Within DFT-r2SCAN, Mn3AsPo2 (P63/mmc, hexagonal) (remark: the magnetic order is undecided) is found to have a net moment per formula unit of 4.1 μB.

Within DFT-r2SCAN, La5Sn2O12 (C2/m, monoclinic) is found to have a net moment per formula unit of 1.00 μB.

CdIr3O8 (Cmmm, orthorhombic) was studied in DFT-r2SCAN (remark: the magnetic order is undecided), where its net moment per formula unit equals 0.00 μB.

Within HISS, DyLi2Pb (Fm-3m) (remark: doubtful: the run may have ended in a false, metastable or unconverged electronic or spin state; other calculations of this phase find no net moment) is found to have a net moment per formula unit of 4.56 μB.

Zr2FeOs3 (P63/mmc) was studied in DFT-r2SCAN, where its net moment per formula unit equals 0.00 μB.

BaSnS2 (Cc) was studied in r²SCAN+rVV10, where its net moment per formula unit equals 0.00 μB.

MgMoF5 (P21/c, monoclinic) was studied in r²SCAN+U, where its net moment per formula unit equals 3.00 μB.

Within DFT-r2SCAN, EuB4O7 (Pmn21) (remark: the magnetic order is undecided) is found to have a net moment per formula unit of 7.00 μB.

Within DFT-r2SCAN, Zr2CrRh (P4/mmm) is found to have a net moment per formula unit of 0.00 μB.

Within DFT-PBEsol, UNiSn2 (P4/nmm) (remark: not the ground state) is found to have a net moment per formula unit of 1.60 μB.

Cu5Co2Ni5 (C2/m, monoclinic) was studied in DFT-PBEsol (remark: another spin order may be lower), where its net moment per formula unit equals 5.49 μB.

Mn2Fe4Al3In3 (I4/mmm) was studied in HISS (remark: another spin order may be lower), where its net moment per formula unit equals 19.62 μB.

Y4Zr3O12 (P1, triclinic) was studied in DFT-r2SCAN, where its net moment per formula unit equals 0.00 μB.

Within r²SCAN+U+rVV10, FrFe2Br8 (C2/m, monoclinic) is found to have a net moment per formula unit of 0.00 μB.

CoMn (P3m1, trigonal) was studied in DFT-r2SCAN (remark: another spin order may be lower), where its net moment per formula unit equals 4.58 μB.

TaVTe8 (P422, tetragonal) was studied in DFT-PBE (remark: another spin order may be lower), where its net moment per formula unit equals 0.51 μB.

Within r²SCAN+U, Mn3WO6 (R3, rhombohedral) is found to have a net moment per formula unit of 5.0 μB.

Within DFT-r2SCAN, BaCrSb2 (I4/mmm, tetragonal) is found to have a net moment per formula unit of 0.00 μB.

ReRuFeAl (F-43m, cubic) was studied in DFT-PBEsol (remark: another spin order may be lower), where its net moment per formula unit equals 1.64 μB.

NaLaScNbO6 (C2/m) was studied in DFT-r2SCAN, where its net moment per formula unit equals 0.00 μB.

Within vdW-DF-cx, GdAgGe (P-62m, hexagonal) is found to have a net moment per formula unit of 7.0 μB.

Ge2Sb (R-3m) was studied in DFT-r2SCAN, where its net moment per formula unit equals 0.00 μB.

Ac(HF2)3 (Pm-3) was studied in DFT-HSE06, where its net moment per formula unit equals 0.00 μB.

Within DFT-r2SCAN, TiV9W2Si4 (P-4m2) is found to have a net moment per formula unit of 0.00 μB.

YBiFe6(BO3)8 (P2) was studied in r²SCAN+U, where its net moment per formula unit equals 0.00 μB.

Within HSE06+D3, Cd9Sb4As2 (C2/m, monoclinic) is found to have a net moment per formula unit of 0.00 μB.

Within DFT-PBE, TaNbB2 (Pmmn) is found to have a net moment per formula unit of 0.00 μB.

RbRuTeO6 (Imma) was studied in DFT-r2SCAN, where its net moment per formula unit equals 0.00 μB.

Ti3MnCu2Al3 (P-62m) was studied in DFT-r2SCAN, where its net moment per formula unit equals 0.00 μB.

Mn2IrRh2PtAlGa (I212121, orthorhombic) was studied in N12 (remark: another spin order may be lower), where its net moment per formula unit equals 8.85 μB.

Within DFT-PBE, Cs2TiMoN4 (F-43m, cubic) is found to have a net moment per formula unit of 0.00 μB.

Within DFT (LDA), Heusler MnCo2Si is found to have a net moment per formula unit of 4.90 μB.